First-principles data

Q: What does r²SCAN with independent particles and G0W0's gap, where absorption reaches 1 per μm give for tetragonal TaTiAlO6 (P-42_1m) (remark: 0.45 eV above the gap)?
A: The photon energy at which the absorption coefficient reaches 1 μm⁻¹ is 4.72 eV.

Q: What does r²SCAN give for rhombohedral ZnCu3S8 (R-3)?
A: The total magnetic moment per atom is 0.00 μB per atom.